Zr3VCo8 (space group R3m) was studied in r²SCAN, where its Co–Co nearest-neighbor distance equals 2.41 Å, its dNN(Zr–Co) equals 2.75 Å and its dNN(V–Co) equals 2.81 Å.
monoclinic Sc4Mg5Ag2 (space group P2/m, monoclinic) was studied in r²SCAN, where its dNN(Mg–Ag) equals 2.84 Å, its dNN(Sc–Ag) equals 2.90 Å and its Mg–Mg nearest-neighbor distance equals 2.91 Å.